| Formula | Method | Share of the lattice thermal conductivity that is tunnelling between modes at 300 K by the Boltzmann equation in r2SCAN [%] | Ratio of the best direction's lattice thermal conductivity to the worst's at 300 K by the Boltzmann equation in r2SCAN | Lattice thermal conductivity in its worst direction at 300 K by the Boltzmann equation in r2SCAN [W/(m K)] | Mean width of the phonons, as a share of their frequency, at 300 K by the Boltzmann equation in r2SCAN [%] | Mean lattice thermal conductivity in r2SCAN at 300 K [W/(m K)] |
|---|---|---|---|---|---|---|
| alpha-ZrBa$_{2}$F$_{8}$ | Boltzmann equation in r2SCAN | 35.76 | 1.57 | 0.88 | 5.53 | 1.18 |